DFT results

Calculations on cubic TiSr$_{2}$GeO$_{6}$ (space group Fm$\bar{3}$m) with r²SCAN yield a highest NQR line (O) of 1.35 MHz. Calculations on cubic CrKCs$_{2}$Br$_{6}$ (space group Fm$\bar{3}$m) with r2SCAN+U+rVV10 yield a highest NQR line (Br) of 92.3 MHz. With r²SCAN, we obtain for cubic Ag$_{3}$AsO$_{4}$ (silver orthoarsenate) (space group P$\bar{4}$3n) a highest NQR line (O) of 2.14 MHz. Calculations on cubic TiFeLaBaO$_{6}$ (space group F$\bar{4}$3m) with r2SCAN+U yield a highest NQR line (Ti) of 0.046 MHz, a field gradient Vzz (O) of -3.62 ×10²¹ V/m², a field gradient's asymmetry (O) of 0.30, a quadrupole coupling size (O) of 2.24 MHz and a highest NQR line (O) of 0.660 MHz. With r2SCAN+rVV10, we obtain for cubic IrTlCs$_{2}$Br$_{6}$ (space group Fm$\bar{3}$m) a highest NQR line (Br) of 156 MHz. With r²SCAN, we obtain for cubic OsBa$_{2}$NaO$_{6}$ (space group Fm$\bar{3}$m) a highest NQR line (O) of 0.418 MHz. With r²SCAN, we obtain for cubic WCdRa$_{2}$O$_{6}$ (space group Fm$\bar{3}$m) a highest NQR line (O) of 0.579 MHz. Calculations on cubic Fe$_{4}$ScSb$_{12}$ (space group Im$\bar{3}$) with r²SCAN yield a highest NQR line (Sb) of 69.1 MHz.